## Na2ZnO2 (space group P2_1/c, No. 14)
r2SCAN results
electron polaron coupling constant α: 1.77
electron polaron binding energy E_p: 99 meV
e⁻ polaron eff. mass: 0.46 m_e
hole Fröhlich coupling constant: 4.85
polaron binding energy E_p (holes): 284 meV
averaged LO-phonon energy E_LO: 54 meV

## K3BeF5 (space group I4/mcm)
r2SCAN results
electron polaron coupling constant α: 5.13
electron polaron binding energy E_p: 215 meV
e⁻ polaron eff. mass: 2.3 m_e
averaged LO-phonon energy E_LO: 39 meV

## Ag2CdSiTeSe3 (space group Cm)
r2SCAN+rVV10 and r2SCAN results
electron polaron coupling constant α: 0.317
electron polaron binding energy E_p: 6.8 meV
e⁻ polaron eff. mass: 0.12 m_e
hole Fröhlich coupling constant: 0.912
polaron binding energy E_p (holes): 20 meV
polaron-renormalised hole mass: 1.0 m_e

## C10H10BaO8S2 (space group C2/c, No. 15)
r2SCAN+rVV10 and r2SCAN results
electron polaron coupling constant α: 11.4
averaged LO-phonon energy E_LO: 31 meV

## PtP2O7 (space group P21/c)
r2SCAN results
electron polaron coupling constant α: 1.35
electron polaron binding energy E_p: 135 meV
hole Fröhlich coupling constant: 1.80
polaron binding energy E_p (holes): 182 meV

## MgPt(BO3)2 (space group R-3, No. 148)
r2SCAN results
electron polaron coupling constant α: 2.39
electron polaron binding energy E_p: 208 meV
hole Fröhlich coupling constant: 2.05
polaron binding energy E_p (holes): 184 meV
polaron-renormalised hole mass: 3.8 m_e
averaged LO-phonon energy E_LO: 86 meV

## BeSnAsP (space group I2_12_12_1, No. 24)
r2SCAN results
electron polaron coupling constant α: 0.183
electron polaron binding energy E_p: 6.5 meV
e⁻ polaron eff. mass: 0.34 m_e
hole Fröhlich coupling constant: 0.147
polaron binding energy E_p (holes): 5.3 meV
polaron-renormalised hole mass: 0.24 m_e

## CaAg2F8 (space group I422, No. 97)
r2SCAN results
electron polaron coupling constant α: 5.53
hole Fröhlich coupling constant: 5.44
polaron binding energy E_p (holes): 258 meV
averaged LO-phonon energy E_LO: 43 meV